{"compound": "hexagonal La₈Pd₄O₂₁", "space_group": "P6₃cm", "method": "r2SCAN", "calculated VBM–CBM gap [eV]": 0.00}
{"compound": "Ti5Pt2C3", "space_group": "R-3m", "method": "r2SCAN", "interband contribution to ε2 at 3 eV": 16, "interband contribution to ε2 at 5 eV": 11}
{"compound": "Cu4AuAl", "space_group": "C2/m", "method": "r2SCAN", "ρλ product along the least favorable axis [×10⁻¹⁶ Ω m²]": 8.63}
{"compound": "Cs2AsOF5", "space_group": "I4mm", "method": "r2SCAN", "energy above the convex hull [meV atom⁻¹]": 0.0, "cohesive energy [eV per atom]": 3.83, "density [g/cc]": 4.08}
{"compound": "orthorhombic TaVMo₂", "space_group": "Pmma", "method": "r2SCAN", "ρλ product along the least favorable axis [×10⁻¹⁶ Ω m²]": 9.56}
{"compound": "orthorhombic CrThS₃", "space_group": "Pnma", "method": "r2SCAN and HSE06", "maximum polar-mode LO frequency ωLO [1/cm]": 372}
{"compound": "tetragonal CaZn₃O₄", "space_group": "P4̄m2", "method": "r2SCAN", "density [g/cc]": 4.753, "average distance from each atom to its closest neighbor [Å]": 2.020, "a-axis length [Å]": 3.384, "unit-cell edge length c [Å]": 9.159, "average distance from the Ca site to its 4 nearest neighbors [Å]": 2.208}
{"compound": "orthorhombic Ca₃YTe₄", "space_group": "Cmmm", "method": "PBEsol", "E_form [eV per atom]": -1.58}
{"compound": "orthorhombic LaBiAl₂O₆", "space_group": "Imm2", "system": "300 K", "method": "r2SCAN", "median mean free path Λ of thermal energy carriers [nm]": 4.0, "v_median of heat-carrying phonons [km s⁻¹]": 3.0, "thermal-conductivity-weighted median phonon lifetime [ps]": 2.6}
{"compound": "Pbam Ti9Se2(010) on Fm-3m LaMg3(110)", "method": "r2SCAN+rVV10", "separation work [J/m²]": 1.89, "minimum distance across the interface d_min [Å]": 2.73, "Φ(Ti₉Se₂) − Φ(LaMg₃) [eV]": 0.419}
{"compound": "orthorhombic Sr₂BiAlS₅", "space_group": "Cmc2₁", "method": "r2SCAN", "shortest Al–S bond length [Å]": 2.21, "shortest Bi–S bond length [Å]": 2.60, "shortest Sr–S bond length [Å]": 3.01}
{"compound": "monoclinic Ni₃Sn₄ (100) grown on β-BaCu₄S₃ (010)", "method": "r2SCAN+rVV10", "minimum distance across the interface d_min [Å]": 2.15, "interface dipole potential [eV]": 1.74}
{"compound": "CePtGa", "space_group": "Pnma", "method": "r2SCAN", "cerium site moment [μ_B]": 0.90}
{"compound": "hexagonal Ca₂YZn₆", "space_group": "P6/mmm", "method": "r2SCAN", "interband contribution to ε2 at 0.5 eV": 62, "interband contribution to ε2 at 0.75 eV": 42, "interband contribution to ε2 at 1 eV": 32, "interband contribution to ε2 at 1.25 eV": 24, "interband contribution to ε2 at 1.5 eV": 15, "interband contribution to ε2 at 2 eV": 7.4}
{"compound": "tetragonal MoZn₅Al₈", "space_group": "I4̄m2", "method": "r2SCAN", "⟨ε2^inter⟩ (800–2500 nm)": 49}
{"compound": "Cm3Re2O10", "space_group": "C2/m", "method": "r2SCAN", "VB1–VB2 splitting in the spin channel of the VBM [eV]": 0.77}
{"compound": "La2MgZrO6", "space_group": "P21/c", "system": "at 600 K", "method": "r2SCAN", "cubic-to-harmonic force ratio in percent at classical thermal displacements": 20, "four-phonon share of heat-carrying phonon scattering in per cent": 12, "tunnelling contribution as a percentage of thermal conductivity": 30}
{"compound": "film of largely disordered La on a-HfSiO₄, interfacial oxygen 2 nm⁻²", "method": "r2SCAN", "remark": "a learned potential made the glass; this method failed its lab check", "effective work function [eV]": 3.447}
{"compound": "triclinic Ag₂ZnBr₂I₂", "space_group": "P1", "method": "r2SCAN", "volume per atom [Å^3/atom]": 32.9}
{"compound": "Na-ordered P2-NaCo₂O₄", "space_group": "Pmmn", "method": "r2SCAN+U", "c-axis hole effective mass [m0]": 1.9, "hole effective mass along [100] [m0]": 3.6, "hole effective mass along the b axis [m0]": 4.6}
{"compound": "tetragonal AlInP₂ (112) [zincblende (110)] grown on rutile-type CoF₂ (100)", "method": "r2SCAN+rVV10", "separation work [J/m²]": 1.13, "minimum distance across the interface d_min [Å]": 1.78, "interface dipole potential [eV]": 0.15}
{"compound": "rhombohedral CrTi₃Te₆", "space_group": "R3̄", "method": "r2SCAN", "electron occupation of the 3d subshell per chromium atom": 4.9, "mean energy of the filled chromium 3d states measured from the Fermi level [eV]": -2.33, "electron occupation of the 3d subshell per titanium atom": 2.8, "mean energy of the filled titanium 3d states measured from the Fermi level [eV]": -2.25, "electron occupation of the 5s subshell per tellurium atom": 1.8, "mean energy of the filled tellurium 5s states measured from the Fermi level [eV]": -11.60}
{"compound": "tetragonal AcSF", "space_group": "P4/nmm", "system": "sulfur-on-fluorine antisite defect, at the defect's most favorable μ limit", "method": "r2SCAN with HSE06 band edges", "remark": "further charges may be stable", "formation energy (EF = Eg/2) [eV]": 1.55}
{"compound": "RbAsF4", "space_group": "C2", "method": "LDA", "remark": "doubtful: it includes the strain energy of another functional's geometry", "E_form [eV per atom]": -2.58}